{"compound": "InTe", "space_group": "I4/mcm", "method": "PBEsol", "unit cell volume [Å³]": 488.1, "number of atoms in the cell": 16}
{"compound": "B4C4LaNd", "space_group": "P4/m", "method": "PBEsol", "unit cell volume (10 atoms) [Å³]": 110.3}
{"compound": "Mn8Ge", "space_group": "Fmmm", "method": "r²SCAN", "conventional cell volume (36 atoms) [Å³]": 531.7, "volume per atom [Å³]": 14.77}
{"compound": "Br2La2S", "space_group": "R-3m", "method": "rev-vdW-DF2", "unit cell volume (hexagonal axes) [Å³]": 451.4, "number of atoms in the cell": 15, "volume per atom [Å³]": 30.09}
{"compound": "GaInP2", "space_group": "P3m1", "method": "PBEsol", "unit cell volume [Å³]": 90.91, "number of formula units Z": 1}
{"compound": "AuBa3O4", "space_group": "Pmma", "method": "r2SCAN+rVV10", "unit cell volume (32 atoms) [Å³]": 604.8, "volume per atom [Å³]": 18.90}
{"compound": "LaO2TeY", "space_group": "I4mm", "method": "PBEsol", "volume of the unit cell (Z = 2) [Å³]": 200.9}
{"compound": "Ge2La2NbTi", "space_group": "P-4m2", "method": "PBEsol", "unit cell volume [Å³]": 134.9, "number of formula units Z": 1}
{"compound": "MgSe", "space_group": "P4/nmm", "method": "r2SCAN+rVV10", "unit cell volume (4 atoms) [Å³]": 95.08, "volume per atom [Å³]": 23.77}
{"compound": "GeSiCSn", "space_group": "R3m", "method": "PBE", "volume of the conventional unit cell (hexagonal axes) [Å³]": 228.0, "number of atoms in the cell": 12}
{"compound": "HgPt35S36", "space_group": "Pmmm", "method": "r2SCANh", "volume of the conventional unit cell [Å³]": 1350, "number of formula units Z": 1}
{"compound": "Cu16MoS32Sn7Zn8", "space_group": "I-4", "method": "r²SCAN", "cell volume V [Å³]": 2522, "number of atoms in the cell": 128, "volume per atom [Å³]": 19.70}